First-principles data

LDA run on hcp Ru [P63/mmc], at 3 GPa finished: softest optical mode frequency at q = 0 (negative if unstable) = 202.1 cm-1
r²SCAN run on H6NaTcZr [P4/nmm] finished: total magnetic moment per atom = 0.00 Bohr magnetons per atom
r2SCAN+rVV10 run on Fe2SSe3 [P21] finished: volume = 15.1 Å^3/atom
r²SCAN run on F4Na2Pd [P21/c] finished: volume = 13.6 Å^3/atom
GGA-PBE run on Au2Pd4RhY [P4/mmm] finished: volume = 17.0 Å^3/atom
the Bethe-Salpeter equation (on r2SCAN's bands) run on Au2Cl3Cs4Rb [P4/mmm] finished: singlet–triplet energy gap ΔEST = 367.2 meV, lowest singlet exciton binding energy from the Bethe–Salpeter equation = 0.543 eV, energy of the first bright exciton relative to the lowest singlet exciton = 210 meV, energy difference ΔE between the first non-dark singlet state and the lowest singlet state = 210 meV
r2SCAN+rVV10 run on ZrTiSe2S4 [Pm] finished: volume = 20.7 Å^3/atom
GGA-PBEsol run on CaRh2P2 [I4/mmm] finished: volume = 15.3 Å^3/atom
r²SCAN run on H5MnRb3 [I4/mcm] finished: formation enthalpy = -0.24 eV atom⁻¹
HSE06@PBE run on Al2AsP [P3m1] finished: computed Eg^dir = 2.605 eV
r²SCAN run on C2HfVW [R3m] finished: D(E) averaged from about 0.2 eV below to about 0.2 eV above EF = 0.296 states/eV per atom
r²SCAN run on KCrO2 [R-3m] finished: volumetric mass density = 4.28 g/cm³, energy relative to the most stable decomposition products = -52 meV atom⁻¹, atomization energy per atom = 4.65 eV atom⁻¹
VASP (PBEsol with hybrid band edges) run on Ga-doped Si with a doping level of 10^20.22 cm⁻³ and a growth temperature of 900 °C (remark: in holes, at the solubility limit) finished: log₁₀ of the upper limit on doping in cm⁻³ = 19.47
PET-OMat-S (machine-learned potential) run on SnGe2Te3 [Cm] finished: formation enthalpy = -0.16 eV atom⁻¹
r²SCAN run on Cr4O9Sr5 [I-4m2] finished: volume = 14.6 Å^3/atom
r²SCAN run on AlGa2Nb [I4/mmm] finished: volumetric mass density = 6.93 g/cm³, energy relative to the most stable decomposition products = 51 meV atom⁻¹, atomization energy per atom = 4.30 eV atom⁻¹, Fermi-level density of states = 0.14 per eV per atom